DFT results

PBE+D3(BJ) run on AgP2BiSe6 (R-3), sheet, 3 layers finished: cleaving energy = 0.37 J/m²
PBEsol+D3(BJ) run on β-GaSe (No. 194), sheet, 2-layer slab finished: cleaving energy = 0.48 J/m²
PBE+D3(BJ) run on 3R-NbSe2 (No. 160), sheet, 4-layer slab finished: cleaving energy = 0.64 J/m²
rev-vdW-DF2 run on SnO (No. 57), sheet, 2-layer slab finished: cleaving energy = 0.35 J/m²